MnBO3 (C2/c), temperature: 300 | Boltzmann equation in the hybrid HSE06 | mean relative phonon linewidth at room temperature (BTE, HSE06): 1.05 % | coherence (tunnelling) conductivity normalised to total κ_L at room temperature (HSE06 + BTE): 2.03 %
GaFeBi2O6 (P1), temperature: 300 | Boltzmann equation in the hybrid HSE06 | mean relative phonon linewidth at room temperature (BTE, HSE06): 5.24 % | coherence (tunnelling) conductivity normalised to total κ_L at room temperature (HSE06 + BTE): 19.78 %
V2ScO6 (Cm), temperature: 300 | Boltzmann equation in the hybrid HSE06 | mean relative phonon linewidth at room temperature (BTE, HSE06): 4.40 % | coherence (tunnelling) conductivity normalised to total κ_L at room temperature (HSE06 + BTE): 17.00 %
stannite HgCu2GeTe4, temperature: 300 | Boltzmann equation in the hybrid HSE06 | mean relative phonon linewidth at room temperature (BTE, HSE06): 2.50 % | coherence (tunnelling) conductivity normalised to total κ_L at room temperature (HSE06 + BTE): 2.87 %